Calculated properties

CsRb4SnP3 [No. 14], temperature: 300; Boltzmann equation in r²SCAN+rVV10; mean lattice thermal conductivity at 300 K by the Boltzmann equation in r2SCAN: 0.30 W/(m K); lattice thermal conductivity in its worst direction at 300 K by the Boltzmann equation in r2SCAN: 0.28 W/(m K); ratio of the best direction's lattice thermal conductivity to the worst's at 300 K by the Boltzmann equation in r2SCAN: 1.18; mean width of the phonons, as a share of their frequency, in r2SCAN with dispersion forces at 300 K: 4.9 %; share of the lattice thermal conductivity that is tunnelling between modes in r2SCAN with dispersion forces at 300 K: 52 %
Mg3WP3 [No. 63]; GGA-PBEsol (remark: without LO-TO splitting); top optical phonon: 407 cm-1
Li2MnGe3O8 [No. 166]; r²SCAN+U; calculated least direct gap: 1.89 eV
Y4Ru3Ag [P4/mmm]; r2SCAN meta-GGA; energy of formation: -0.35 eV/atom